[r²SCAN+rVV10] TiSeS [P-3m1]: magnetic moment = 0.00 μB/formula unit
[r²SCAN+rVV10] ScAu₃Cl₆ [C2/m]: magnetic moment = 0.00 μB/formula unit
[MVS] Cr₅Ge₃C [P6₃/mcm]: net magnetic moment = 8.00 μB/formula unit
[WC] Fe₂Ca₃O₅I₂ [I4/mmm] (remark: other calculations of this phase find no net moment): magnetic moment = 8.05 μB per formula unit
[r2SCAN] CuBa₂SbO₆ [I4/mmm]: net magnetic moment = 0.00 μB per formula unit
[PBEsol] Ca3MnBi2O9 [P-3m1] (remark: another spin order may be lower): magnetic moment = 3.18 μB/formula unit
[r²SCAN+rVV10] ScAlMo2Sb2O12 [Cmmm]: total magnetic moment = 0.00 μB per formula unit
[PBE] MnYGe [Pnma]: magnetic moment = 0.00 μB/formula unit
[HSEsol] SnGe₂₆Te₂₇ [Fm-3m]: net moment = 0.00 μB/formula unit
[RPBE] Co₃Cu [Cmmm] (remark: another spin order may be lower): total spin moment = 5.17 μB per formula unit
[r2SCAN] CdBrF [Pnma]: net magnetic moment = 0.00 μB per formula unit
[AM05] Ni₆Co₂FeMn [Pm] (remark: another spin order may be lower): magnetic moment per formula unit = 12.06 μB